crystal; space group; theory; Debye-averaged speed of sound [km/s]; highest acoustic velocity v_max over all propagation directions [km/s]; minimum sound velocity over all directions [km/s]; acoustic impedance Z (polycrystal) [MRayl]; amorphous limit of the lattice thermal conductivity at 300 K from the Cahill model [W m-1 K-1]
CoRu₃Sb₉Te₃; R3, no. 146; DFT-r2SCAN; 3.20; 5.14; 2.70; 37.5; 0.65